Calculated properties

* PtI3Cl in Cc: r2SCAN+rVV10 cell volume 652.2 Å³, number of atoms in the cell 20, volume per atom 32.61 Å³
* Hg3S2Se in Cc: r²SCAN cell volume 651.9 Å³, number of formula units Z 4
* Rh$_3$SnSr$_2$ in #166: PET-OMat-S (machine-learned potential) cell volume (hexagonal axes, 18 atoms) 379.4 Å³
* ordered ZrGe$_{0.5}$Si$_{1.5}$ in #5: GGA-PBEsol cell volume (12 atoms) 198.7 Å³, volume per atom 16.56 Å³
* Al$_4$Ge$_3$P$_4$Si in #8: rMS-RPBEl (remark: doubtful: the cell isn't fully relaxed) cell volume (24 atoms) 516.3 Å³, volume per atom 21.51 Å³
* Au$_2$CoF$_8$ in #12: r2SCAN+U+rVV10 cell volume 282.5 Å³, number of formula units Z 2, volume per atom 12.84 Å³
* L12 NbRu$_3$: GGA-PBE cell volume (Z = 1) 58.91 Å³, volume per atom 14.73 Å³
* PoTe in #123: r2SCAN+rVV10 cell volume 68.52 Å³, number of formula units Z 1